First-principles data

* CsRbHfSe<sub>3</sub> (C2/c): r2SCAN+rVV10 energy spacing of the two uppermost valence bands 0.09 eV
* C<sub>34</sub>H<sub>28</sub>O<sub>16</sub> (P-1): r2SCAN+rVV10 energy spacing of the two uppermost valence bands 1.13 eV
* C<sub>20</sub>H<sub>18</sub>N<sub>8</sub>NiS<sub>4</sub> (P-1): r2SCAN+rVV10 energy spacing of the two uppermost valence bands 0.80 eV
* LiNb3O8 (Cmcm): DFT-r2SCAN energy spacing of the two uppermost valence bands 0.00 eV
* Rb<sub>2</sub>Pb<sub>2</sub>Te<sub>2</sub>S (C2/m): r2SCAN+rVV10 energy spacing of the two uppermost valence bands 0.81 eV
* CaLu<sub>2</sub>O<sub>4</sub> (Fd-3m): DFT-r2SCAN energy spacing of the two uppermost valence bands 0.00 eV
* Na<sub>4</sub>Sn<sub>3</sub>S<sub>8</sub> (C2/c): DFT-r2SCAN energy spacing of the two uppermost valence bands 0.00 eV
* Zn<sub>2</sub>Si<sub>2</sub>SbAs<sub>3</sub> (C2): DFT-r2SCAN energy spacing of the two uppermost valence bands 0.04 eV
* C26H36Cd2N2S6 (P-1): r2SCAN+rVV10 energy spacing of the two uppermost valence bands 0.01 eV
* Y<sub>2</sub>O<sub>2</sub>(CN<sub>2</sub>) (P-3m1): DFT-r2SCAN energy spacing of the two uppermost valence bands 0.00 eV
* Nb<sub>3</sub>TeBr<sub>3</sub>Cl<sub>4</sub> (P3m1): r2SCAN+rVV10 energy spacing of the two uppermost valence bands 0.00 eV
* C12H12N2O7 (P21212): r2SCAN+rVV10 energy spacing of the two uppermost valence bands 0.00 eV
* C27H18Br2 (C2): r2SCAN+rVV10 energy spacing of the two uppermost valence bands 0.01 eV
* Cs<sub>4</sub>Rb<sub>2</sub>BiAs (P-6m2): r2SCAN+rVV10 energy spacing of the two uppermost valence bands 0.08 eV
* BaCuCl3 (P21/c): r2SCAN+rVV10 energy spacing of the two uppermost valence bands 0.00 eV
* Sr4Bi2S (Cmce): r2SCAN+rVV10 energy spacing of the two uppermost valence bands 0.04 eV
* GaO (Imm2): DFT-r2SCAN energy spacing of the two uppermost valence bands 1.72 eV
* Cs<sub>2</sub>CdH<sub>4</sub> (Pnma): DFT-r2SCAN energy spacing of the two uppermost valence bands 0.00 eV
* NaGa3O2F6 (P-3m1): DFT-r2SCAN energy spacing of the two uppermost valence bands 0.15 eV
* In<sub>2</sub>PaNbO<sub>8</sub> (Cmmm): DFT-r2SCAN energy spacing of the two uppermost valence bands 0.00 eV
* Cu<sub>2</sub>In<sub>2</sub>SeS<sub>3</sub> (C2): DFT-r2SCAN energy spacing of the two uppermost valence bands 0.01 eV
* K<sub>3</sub>PbCd<sub>2</sub>F<sub>9</sub> (P-3m1): DFT-r2SCAN energy spacing of the two uppermost valence bands 1.54 eV
* K<sub>4</sub>CdP<sub>2</sub> (R-3m): r2SCAN+rVV10 energy spacing of the two uppermost valence bands 0.00 eV
* Tl2YScTe4 (P2/m): r2SCAN+rVV10 energy spacing of the two uppermost valence bands 0.93 eV